Simulation summary

[Meep, on r2SCAN] tetragonal U-Ni-Sn compound UNi2Sn2 [I4/mmm]: wire-grid polarisation extinction ratio for 365 nm light = 27.0 dB, wire-grid polarizer transmittance at 365 nm = 66 %
[Meep, on r2SCAN] tetragonal CaLuMn4Si4 (calcium lutetium manganese silicide) [P4/mmm]: wire-grid polarisation extinction ratio for 365 nm light = 30.2 dB, wire-grid polarizer transmittance at 365 nm = 65 %
[Meep, on r2SCAN+U with the gap of HSE06] monoclinic InV3O9 (indium vanadium oxide) [C2/c]: wire-grid polarisation extinction ratio for 365 nm light = 0.0 dB, wire-grid polarizer transmittance at 365 nm = 96 %
[Meep, on r2SCAN] InSn3As [Imm2]: wire-grid polarisation extinction ratio for 365 nm light = 45.9 dB, wire-grid polarizer transmittance at 365 nm = 61 %